First-principles data

Formula	Symmetry	Case	Method	Binding energy E<sub>b</sub> of one inserted H atom [eV]	Change in cell volume induced by one extra hydrogen atom [Å^3]	Change in total magnetic moment of the cell on adding one H atom [Bohr magnetons]
Pd<sub>4</sub>Au<sub>3</sub>Pb	Fmmm	interstitial H atom (H<sub>i</sub>)	DFT (r2SCAN)	-0.33	4.1	0.00